Simulation summary

When Si_N in Be₂SrN₂ (I4/mcm, tetragonal) is calculated with r2SCAN with HSE06 band edges, the zero-phonon line for hole capture in charge state -1 is 2.42 eV, the relaxation energy for hole capture in charge state -1 is 0.66 eV, the average phonon energy for hole capture in charge state -1 is 67 meV, the lower bound to the Huang-Rhys S factor for hole capture at a centre in charge state -1 is 9.9, the classical barrier height E_b for nonradiative h⁺ capture at q = -1 is 1.18 eV and the luminescence peak if a centre of charge -1 captures a hole radiatively is 1.76 eV.
We ran vdW-DF-C09 on CoNb₂ (P-3m1, trigonal) and found that its net magnetization is 0.34 Bohr magnetons per atom.
We ran r2SCAN+D3(BJ) on PdV2Se6 (C2/m) and found that its formation energy per atom is -0.61 eV/atom.
When Bi₄In₅Mg₂ (P2/m, monoclinic) is calculated with r2SCAN+rVV10, the In 5s electron count per atom (filled states) is 1.5, the mean energy of the filled indium 5s states measured from the Fermi level is -4.44 eV, the In 5p electron count per atom (filled states) is 1.6, the Bi 6s electron count per atom (filled states) is 1.8, the mean energy of the filled bismuth 6s states measured from the Fermi level is -10.79 eV and the Bi 6p electron count per atom (filled states) is 3.5.
When Co₂V₂O₁₁Se₂ (P2₁/m, monoclinic) is calculated with r2SCAN+U and HSE06, the static dielectric constant κ is 9.5.
When GeSb2Se6 (Cm) is calculated with r2SCAN+rVV10, the net magnetization is 0.00 Bohr magnetons per atom.
We ran r2SCAN+rVV10 on HoSmTl₂S₄ (P2/m, monoclinic) and found that its mean atomic volume is 26.1 Å^3/atom.
We ran r2SCAN meta-GGA on ZnNa₂Si₂O₆ (Fdd2, orthorhombic) (temperature: 300 K) and found that its single-grain lattice thermal conductivity κ_l (a axis, 100 nm grain) is 2.3 W/m·K, its phonon thermal conductivity in the b direction inside one 100 nm grain is 1.6 W/m·K and its κ_L along c in a single 100 nm grain is 2.2 W/m·K.
When Sn₃GaRh (C2/m, monoclinic) is calculated with r2SCAN meta-GGA, the nearest-neighbour bond length d(Rh–Ga) is 2.49 Å and the nearest-neighbour bond length d(Rh–Sn) is 2.71 Å.
When Mo₃Hf (Immm, orthorhombic) is calculated with r2SCAN meta-GGA, the ⟨V_Bader⟩(Hf) is 13.7 Å^3 and the ⟨V_Bader⟩(Mo) is 17.8 Å^3.
When CdMg₃O₄ (Cmmm, orthorhombic) is calculated with MACE-MPA-0 (machine-learned potential), the mean atomic volume is 10.7 Å^3/atom.
When Pd₅Rh₄V₄ (I4/m, tetragonal) is calculated with r2SCAN meta-GGA, the magnetisation μ_0M is 0.21 T and the spin polarization at E_F is 39 %.